First-principles data

r2SCAN with HSE06 band edges predicts that holmium replacing calcium in Ca2 H1 Na1 O9 Si3 (P-1, #2) (most favourable growth environment for this defect, position 2i, (x, y, z) = (0.36, 0.42, 0.15)) (remark: further charges may be stable) has an energy of formation for net charge +1 with the electron chemical potential at the VBM of -3.07 eV and an energy of formation for net charge -1 with the electron chemical potential at the VBM of 9.27 eV. r2SCAN+U gives As2 Ba1 Cu2 O8 (P-1, #2) a distance to the convex hull of 26 meV atom⁻¹ and a crystallographic density D<sub>x</sub> of 4.68 g/cc.